crystal  symmetry  theory  result
Fe$_{3}$Ni$_{12}$Pd  P4/mmm  r2SCAN  unit cell volume 177.3 Å³; number of formula units Z 1; volume per atom 11.08 Å³
Ca$_{2}$Y$_{4}$AlGaO$_{2}$  I4/mmm  LDA  volume of the conventional unit cell 398.4 Å³; number of atoms in the cell 20; volume per atom 19.92 Å³
LaVNO  P4/mmm  PET-OMat-S (machine-learned potential)  cell volume V 61.06 Å³; number of atoms in the cell 4
W2VSi2  P4/mbm  r2SCAN+SOC  conventional cell volume 138.6 Å³; number of atoms in the cell 10
Ta$_{2}$MoMnRu$_{2}$  I4mm  PBEsol  cell volume (Z = 4) 351.7 Å³; volume per atom 14.65 Å³
Li$_{2}$CrF$_{6}$  P4$_{2}$/mnm  r2SCAN+U  volume of the unit cell 183.4 Å³; number of atoms in the cell 18
Pb5Se4Te  R3m  r2SCAN  unit cell volume (hexagonal axes) 1187 Å³; number of formula units Z 3
CaMg$_{3}$F$_{8}$  Pm-3m  MACE-MPA-0 (machine-learned potential)  cell volume (Z = 1) 134.9 Å³
CoNiInSb  P21  r2SCAN  volume of the conventional unit cell (Z = 2) 125.8 Å³
Ba$_{3}$Mn$_{4}$Pt$_{4}$  Cmcm  PBE  unit cell volume 1063 Å³; number of formula units Z 4
Ti$_{3}$Si$_{5}$Ge  C2  HSE06  unit cell volume 255.0 Å³; number of atoms in the cell 18; volume per atom 14.17 Å³
C$_{2}$H$_{12}$Fe$_{2}$N$_{2}$O$_{10}$P$_{2}$  P2$_{1}$/c  r2SCAN+U+rVV10  conventional cell volume 504.0 Å³; number of atoms in the cell 60
BaScO$_{3}$  Pm-3m  PBEsol  unit-cell volume 71.20 Å³; number of formula units Z 1
Y$_{3}$Sc$_{2}$Al$_{3}$O$_{12}$ garnet  -  BLYP  unit cell volume (Z = 8) 1965 Å³
magnesium metasilicate post-perovskite  -  PET-MAD-S 1.6 (machine-learned potential)  conventional cell volume 162.5 Å³; number of formula units Z 4; volume per atom 8.124 Å³
Gd2Te3  Pnma  PBEsol  volume of the conventional unit cell 593.0 Å³; number of formula units Z 4